First-principles data

Task: estimate the r2SCAN result for Sc4PdGe3 [Pmm2, no. 25].
Answer: Vzz(Pd) 8.26 ×10²¹ V/m², η of the EFG at Pd 0.66, magnitude of CQ(Pd) 132 MHz and Pd NQR frequency ν_NQR (highest line) 36.9 MHz

Q: What does r2SCAN with HSE06 band edges give for LaNi3 on AlN(000-1) (remark: this method failed its lab check)?
A: The n-SBH is 2.79 eV and the p-SBH is 2.82 eV.